Calculated properties

Within r2SCAN meta-GGA, an In–B defect pair (In$_{Ga}$–B$_{Ga}$) in hexagonal GaN is found to have a lowest energy found relative to the nearest pair (charge 0, 4.5 Å apart) of 0.15 eV.